Simulation summary

r2SCAN+rVV10 predicts that K$_3$Ce$_2$PaS$_6$ (C2/m) has an unscreened plasma frequency of 0.81 eV, a root-mean-square Fermi velocity of 1.14 ×10⁵ m/s, a ρ$_0$ × λ of 103 ×10⁻¹⁶ Ω m², an ω$_p$,min of 0.69 eV, a ħω_p (max) of 0.90 eV and a resistivity scaling figure of merit ρλ for the best axis of 82.1 ×10⁻¹⁶ Ω m².
r2SCAN+rVV10 predicts that La$_4$SnAsS$_2$ (P2/m) has an unscreened plasma frequency of 3.05 eV, a root-mean-square Fermi velocity of 5.67 ×10⁵ m/s, a ρ$_0$ × λ of 30.2 ×10⁻¹⁶ Ω m², an ω$_p$,min of 2.99 eV, a ħω_p (max) of 3.12 eV and a resistivity scaling figure of merit ρλ for the best axis of 30.0 ×10⁻¹⁶ Ω m².
r2SCAN gives SrAg$_2$In$_2$ (I4/mmm) an unscreened plasma frequency of 6.03 eV, a root-mean-square Fermi velocity of 8.71 ×10⁵ m/s, a ρ$_0$ × λ of 12.3 ×10⁻¹⁶ Ω m², an ω$_p$,min of 4.90 eV, a ħω_p (max) of 6.52 eV and a resistivity scaling figure of merit ρλ for the best axis of 10.6 ×10⁻¹⁶ Ω m².
r2SCAN gives MnNiCu$_2$ (I4/mmm) an unscreened plasma frequency of 6.10 eV, a root-mean-square Fermi velocity of 6.61 ×10⁵ m/s, a ρ$_0$ × λ of 9.70 ×10⁻¹⁶ Ω m², an ω$_p$,min of 5.90 eV, a ħω_p (max) of 6.49 eV and a resistivity scaling figure of merit ρλ for the best axis of 8.73 ×10⁻¹⁶ Ω m².
r2SCAN gives SrCaPd$_2$Zn (Imm2) an unscreened plasma frequency of 4.66 eV, a root-mean-square Fermi velocity of 6.58 ×10⁵ m/s, a ρ$_0$ × λ of 15.8 ×10⁻¹⁶ Ω m², an ω$_p$,min of 4.08 eV, a ħω_p (max) of 5.40 eV and a resistivity scaling figure of merit ρλ for the best axis of 12.7 ×10⁻¹⁶ Ω m².
r2SCAN gives Ti5Zn2Ga5 (C2/m) an unscreened plasma frequency of 2.18 eV, a root-mean-square Fermi velocity of 2.48 ×10⁵ m/s, a ρ$_0$ × λ of 28.2 ×10⁻¹⁶ Ω m², an ω$_p$,min of 1.66 eV, a ħω_p (max) of 2.81 eV and a resistivity scaling figure of merit ρλ for the best axis of 18.9 ×10⁻¹⁶ Ω m².
r2SCAN predicts that Zr$_4$MnNiP$_2$ (Pm) has an unscreened plasma frequency of 2.28 eV, a root-mean-square Fermi velocity of 2.71 ×10⁵ m/s, a ρ$_0$ × λ of 27.8 ×10⁻¹⁶ Ω m², an ω$_p$,min of 1.32 eV, a ħω_p (max) of 3.02 eV and a resistivity scaling figure of merit ρλ for the best axis of 16.9 ×10⁻¹⁶ Ω m².
r2SCAN gives Y$_2$Ni$_2$Al (Cmmm) an unscreened plasma frequency of 4.45 eV, a root-mean-square Fermi velocity of 5.27 ×10⁵ m/s, a ρ$_0$ × λ of 13.6 ×10⁻¹⁶ Ω m², an ω$_p$,min of 3.06 eV, a ħω_p (max) of 5.23 eV and a resistivity scaling figure of merit ρλ for the best axis of 9.68 ×10⁻¹⁶ Ω m².
r2SCAN+U predicts that CeAl$_2$AmO$_6$ (Imm2) has an unscreened plasma frequency of 0.50 eV, a root-mean-square Fermi velocity of 0.64 ×10⁵ m/s, a ρ$_0$ × λ of 152 ×10⁻¹⁶ Ω m², an ω$_p$,min of 0.37 eV, a ħω_p (max) of 0.65 eV and a resistivity scaling figure of merit ρλ for the best axis of 96.4 ×10⁻¹⁶ Ω m².
r2SCAN gives ZrTiCu$_2$Ge$_4$ (P4mm) an unscreened plasma frequency of 4.09 eV, a root-mean-square Fermi velocity of 4.72 ×10⁵ m/s, a ρ$_0$ × λ of 14.9 ×10⁻¹⁶ Ω m², an ω$_p$,min of 3.35 eV, a ħω_p (max) of 4.42 eV and a resistivity scaling figure of merit ρλ for the best axis of 13.1 ×10⁻¹⁶ Ω m².
r2SCAN predicts that Y$_5$Pt$_2$Bi (I4/mcm) has an unscreened plasma frequency of 1.89 eV, a root-mean-square Fermi velocity of 2.16 ×10⁵ m/s, a ρ$_0$ × λ of 32.6 ×10⁻¹⁶ Ω m², an ω$_p$,min of 1.83 eV, a ħω_p (max) of 2.00 eV and a resistivity scaling figure of merit ρλ for the best axis of 31.1 ×10⁻¹⁶ Ω m².
r2SCAN gives DyAl (Pbcm) an unscreened plasma frequency of 2.28 eV, a root-mean-square Fermi velocity of 2.94 ×10⁵ m/s, a ρ$_0$ × λ of 30.5 ×10⁻¹⁶ Ω m², an ω$_p$,min of 1.61 eV, a ħω_p (max) of 2.92 eV and a resistivity scaling figure of merit ρλ for the best axis of 20.1 ×10⁻¹⁶ Ω m².
r2SCAN predicts that Ti4Co2Ga5 (P2/m) has an unscreened plasma frequency of 2.64 eV, a root-mean-square Fermi velocity of 3.28 ×10⁵ m/s, a ρ$_0$ × λ of 24.6 ×10⁻¹⁶ Ω m², an ω$_p$,min of 1.66 eV, a ħω_p (max) of 3.57 eV and a resistivity scaling figure of merit ρλ for the best axis of 14.5 ×10⁻¹⁶ Ω m².
r2SCAN predicts that Ni$_7$Au$_2$ (P$\bar{3}$1m) has an unscreened plasma frequency of 5.90 eV, a root-mean-square Fermi velocity of 3.60 ×10⁵ m/s, a ρ$_0$ × λ of 7.81 ×10⁻¹⁶ Ω m², an ω$_p$,min of 5.74 eV, a ħω_p (max) of 5.98 eV and a resistivity scaling figure of merit ρλ for the best axis of 7.72 ×10⁻¹⁶ Ω m².
r2SCAN gives Pt$_2$O$_3$F$_2$ (P$\bar{1}$) an unscreened plasma frequency of 1.04 eV, a root-mean-square Fermi velocity of 1.23 ×10⁵ m/s, a ρ$_0$ × λ of 61.3 ×10⁻¹⁶ Ω m², an ω$_p$,min of 0.69 eV, a ħω_p (max) of 1.35 eV and a resistivity scaling figure of merit ρλ for the best axis of 39.7 ×10⁻¹⁶ Ω m².
r2SCAN gives Ca3Ag4Si4 (Immm) an unscreened plasma frequency of 4.33 eV, a root-mean-square Fermi velocity of 5.94 ×10⁵ m/s, a ρ$_0$ × λ of 16.4 ×10⁻¹⁶ Ω m², an ω$_p$,min of 4.15 eV, a ħω_p (max) of 4.52 eV and a resistivity scaling figure of merit ρλ for the best axis of 15.4 ×10⁻¹⁶ Ω m².
r2SCAN gives Na$_2$In (C222$_1$) an unscreened plasma frequency of 0.78 eV, a root-mean-square Fermi velocity of 3.47 ×10⁵ m/s, a ρ$_0$ × λ of 308 ×10⁻¹⁶ Ω m², an ω$_p$,min of 0.68 eV, a ħω_p (max) of 0.85 eV and a resistivity scaling figure of merit ρλ for the best axis of 268 ×10⁻¹⁶ Ω m².
r2SCAN predicts that Y$_2$Sc (I4/mmm) has an unscreened plasma frequency of 2.68 eV, a root-mean-square Fermi velocity of 2.83 ×10⁵ m/s, a ρ$_0$ × λ of 20.8 ×10⁻¹⁶ Ω m², an ω$_p$,min of 1.55 eV, a ħω_p (max) of 3.10 eV and a resistivity scaling figure of merit ρλ for the best axis of 15.9 ×10⁻¹⁶ Ω m².
r2SCAN gives YIr$_2$GeSi (P4/nmm) an unscreened plasma frequency of 4.02 eV, a root-mean-square Fermi velocity of 5.21 ×10⁵ m/s, a ρ$_0$ × λ of 16.7 ×10⁻¹⁶ Ω m², an ω$_p$,min of 2.01 eV, a ħω_p (max) of 4.71 eV and a resistivity scaling figure of merit ρλ for the best axis of 12.4 ×10⁻¹⁶ Ω m².
r2SCAN predicts that Ti$_3$Zn$_2$Al$_2$ (Immm) has an unscreened plasma frequency of 2.57 eV, a root-mean-square Fermi velocity of 2.91 ×10⁵ m/s, a ρ$_0$ × λ of 23.8 ×10⁻¹⁶ Ω m², an ω$_p$,min of 2.18 eV, a ħω_p (max) of 3.03 eV and a resistivity scaling figure of merit ρλ for the best axis of 18.2 ×10⁻¹⁶ Ω m².
r2SCAN predicts that Y$_4$Ni$_3$Au (Pmm2) has an unscreened plasma frequency of 4.00 eV, a root-mean-square Fermi velocity of 4.41 ×10⁵ m/s, a ρ$_0$ × λ of 14.4 ×10⁻¹⁶ Ω m², an ω$_p$,min of 2.47 eV, a ħω_p (max) of 4.84 eV and a resistivity scaling figure of merit ρλ for the best axis of 10.1 ×10⁻¹⁶ Ω m².
r2SCAN gives NiRuPt6 (C2/m) an unscreened plasma frequency of 4.41 eV, a root-mean-square Fermi velocity of 3.18 ×10⁵ m/s, a ρ$_0$ × λ of 9.43 ×10⁻¹⁶ Ω m², an ω$_p$,min of 4.29 eV, a ħω_p (max) of 4.47 eV and a resistivity scaling figure of merit ρλ for the best axis of 9.14 ×10⁻¹⁶ Ω m².
r2SCAN predicts that Sr3Ag2Sn4 (C2/m) has an unscreened plasma frequency of 3.06 eV, a root-mean-square Fermi velocity of 5.18 ×10⁵ m/s, a ρ$_0$ × λ of 28.9 ×10⁻¹⁶ Ω m², an ω$_p$,min of 1.84 eV, a ħω_p (max) of 3.63 eV and a resistivity scaling figure of merit ρλ for the best axis of 20.5 ×10⁻¹⁶ Ω m².
r2SCAN+rVV10 gives BiSn3Se6 (P21/m) an unscreened plasma frequency of 1.81 eV, a root-mean-square Fermi velocity of 4.49 ×10⁵ m/s, a ρ$_0$ × λ of 72.2 ×10⁻¹⁶ Ω m², an ω$_p$,min of 0.52 eV, a ħω_p (max) of 2.86 eV and a resistivity scaling figure of merit ρλ for the best axis of 30.6 ×10⁻¹⁶ Ω m².
r2SCAN gives Nb2AuAl3 (P63/mmc) an unscreened plasma frequency of 2.54 eV, a root-mean-square Fermi velocity of 3.82 ×10⁵ m/s, a ρ$_0$ × λ of 30.6 ×10⁻¹⁶ Ω m², an ω$_p$,min of 1.95 eV, a ħω_p (max) of 3.44 eV and a resistivity scaling figure of merit ρλ for the best axis of 17.0 ×10⁻¹⁶ Ω m².
r2SCAN gives V$_2$Fe$_2$Au (P4/mbm) an unscreened plasma frequency of 3.17 eV, a root-mean-square Fermi velocity of 2.78 ×10⁵ m/s, a ρ$_0$ × λ of 14.9 ×10⁻¹⁶ Ω m², an ω$_p$,min of 2.55 eV, a ħω_p (max) of 4.13 eV and a resistivity scaling figure of merit ρλ for the best axis of 9.12 ×10⁻¹⁶ Ω m².
r2SCAN gives HfZrTiPd4As4 (Pm) an unscreened plasma frequency of 1.06 eV, a root-mean-square Fermi velocity of 2.37 ×10⁵ m/s, a ρ$_0$ × λ of 115 ×10⁻¹⁶ Ω m², an ω$_p$,min of 0.84 eV, a ħω_p (max) of 1.22 eV and a resistivity scaling figure of merit ρλ for the best axis of 91.3 ×10⁻¹⁶ Ω m².
r2SCAN predicts that Hf$_2$Ir$_3$In$_2$ (R$\bar{3}$m) has an unscreened plasma frequency of 3.63 eV, a root-mean-square Fermi velocity of 6.02 ×10⁵ m/s, a ρ$_0$ × λ of 23.9 ×10⁻¹⁶ Ω m², an ω$_p$,min of 3.50 eV, a ħω_p (max) of 3.87 eV and a resistivity scaling figure of merit ρλ for the best axis of 21.1 ×10⁻¹⁶ Ω m².
r2SCAN gives Dy2ReB6 (Pbam) an unscreened plasma frequency of 2.32 eV, a root-mean-square Fermi velocity of 3.52 ×10⁵ m/s, a ρ$_0$ × λ of 35.0 ×10⁻¹⁶ Ω m², an ω$_p$,min of 1.27 eV, a ħω_p (max) of 3.31 eV and a resistivity scaling figure of merit ρλ for the best axis of 17.6 ×10⁻¹⁶ Ω m².
r2SCAN predicts that Pt$_7$Zn$_{12}$ (Pbam) has an unscreened plasma frequency of 5.71 eV, a root-mean-square Fermi velocity of 8.73 ×10⁵ m/s, a ρ$_0$ × λ of 13.9 ×10⁻¹⁶ Ω m², an ω$_p$,min of 5.64 eV, a ħω_p (max) of 5.77 eV and a resistivity scaling figure of merit ρλ for the best axis of 13.1 ×10⁻¹⁶ Ω m².
r2SCAN predicts that La$_2$NiPt (Amm2) has an unscreened plasma frequency of 4.92 eV, a root-mean-square Fermi velocity of 5.45 ×10⁵ m/s, a ρ$_0$ × λ of 11.5 ×10⁻¹⁶ Ω m², an ω$_p$,min of 3.99 eV, a ħω_p (max) of 5.66 eV and a resistivity scaling figure of merit ρλ for the best axis of 8.77 ×10⁻¹⁶ Ω m².
r2SCAN gives ditantalum carbide (Pnnm) an unscreened plasma frequency of 3.35 eV, a root-mean-square Fermi velocity of 5.14 ×10⁵ m/s, a ρ$_0$ × λ of 23.9 ×10⁻¹⁶ Ω m², an ω$_p$,min of 3.16 eV, a ħω_p (max) of 3.47 eV and a resistivity scaling figure of merit ρλ for the best axis of 22.1 ×10⁻¹⁶ Ω m².